DFT results

MnVB (space group #189) was studied in DFT (r2SCAN), where its interband ε_2 at 3 eV equals 25 and its interband ε_2 at 5 eV equals 11. AlMnPt2 (space group #123) was studied in DFT (r2SCAN), where its interband ε_2 at 0.5 eV equals 20, its interband ε_2 at 0.75 eV equals 42, its interband ε_2 at 1 eV equals 49, its interband ε_2 at 1.25 eV equals 46, its interband ε_2 at 1.5 eV equals 36 and its interband ε_2 at 2 eV equals 22.